First-principles data

LaThBeSi3 [Imm2] by r²SCAN+rVV10 -> total spin moment 0.00 μB per formula unit
Hg2P2O7·2H2O [P-1, no. 2] by r²SCAN+rVV10 -> total magnetic moment 0.00 μB/formula unit
Ba2Hg2InSn [P-6m2] by DFT (r2SCAN) -> net moment per formula unit 0.76 μB
Si2H2S [Cmcm, no. 63] by r²SCAN+rVV10 -> total magnetic moment 0.00 μB/formula unit
AgPtAsS2 [Cmc21, no. 36] by r²SCAN+rVV10 -> net magnetic moment 0.00 μB/formula unit
Cu2MnHfS4 [Fmm2] by mBEEF -> magnetic moment per formula unit 0.00 μB
BiPd2Te3 [P3m1, no. 156] by r²SCAN+rVV10 -> total magnetization per formula unit 0.00 μ_B
MnGa2SnO6 [P-6m2, no. 187] by DFT-PBEsol (remark: another spin order may be lower) -> total magnetization per formula unit 3.67 μ_B
CsCl-type FeCo by DFT (r2SCAN) -> total magnetic moment 4.82 μB per formula unit
MnSe [P63/mmc, no. 194] by DFT-PBE (remark: not the ground state) -> magnetic moment per formula unit 4.33 μB
Rb2Co3S4 [Fmmm, no. 69] by hybrid DFT (HSE06) (remark: another spin order may be lower) -> magnetic moment 3.00 μB per formula unit
Ba2PoMnO6 [Fm-3m, no. 225] by DFT-PBEsol (remark: not the ground state) -> total moment μ_tot 3.0 μB per formula unit
NiPt [R-3m] by WC -> magnetic moment 0.98 μB per formula unit
CIPS (CuInP2S6) [Cc] by r²SCAN+rVV10 -> magnetic moment 0.00 μB/formula unit
SrNi4PtSi3 [Cmcm, no. 63] by DFT (r2SCAN) -> total magnetic moment per formula unit 0.00 μB
MnPtO4 [I41md, no. 109] by TASK -> net moment per formula unit 0.00 μB
Zn3Fe2GeS8 [Aem2] by DFT (r2SCAN) -> magnetic moment per formula unit 0.00 μB
NdNiGe3 [Cmmm, no. 65] by DFT (r2SCAN) (remark: 4f moments left out) -> magnetic moment 0.00 μB per formula unit
Ir4Co5Ni [P4/mmm, no. 123] by DFT (r2SCAN) (remark: another spin order may be lower) -> net moment 14.21 μB/formula unit
TbAuCd [P-62m] by DFT-PBE (remark: 4f moments left out) -> magnetic moment per formula unit 0.00 μB
Lu3GeSe2 [Immm, no. 71] by r²SCAN+rVV10 -> magnetic moment per formula unit 0.00 μB
Mg9Zn10SnTe20 [I-4, no. 82] by DFT (r2SCAN) -> magnetic moment per formula unit 0.00 μB
SrPt2Sb2 [P4/nmm] by r²SCAN+rVV10 -> net magnetic moment 0.00 μB/formula unit
BiB31N32 [Imm2] by HSE06+D3 (remark: the magnetic order is undecided) -> total spin moment 2.00 μB per formula unit
Si2SeS3 [P21/c, no. 14] by DFT (r2SCAN) -> net moment per formula unit 0.00 μB
Ca2Nb2O7 [P-31m] by DFT (r2SCAN) -> magnetic moment 0.00 μB/formula unit
Co2PBr [R3m, no. 160] by DFT-PBE (remark: another spin order may be lower) -> total magnetic moment 1.74 μB/formula unit
Y6Ni16Si7 [Fm-3m, no. 225] by DFT (r2SCAN) -> total moment μ_tot 0.00 μB per formula unit
La2OS [R-3m, no. 166] by DFT-PBE -> total magnetic moment 0.00 μB/formula unit
Cu3MoCl6 [P31m] by r²SCAN+U+rVV10 -> total magnetization per formula unit 0.00 μ_B
Lu2Te3 [R-3m] by HSE06+D3 -> magnetic moment 0.00 μB/formula unit
YAgSn2Se4 [C2/m] by HSEsol -> total magnetization per formula unit 0.00 μ_B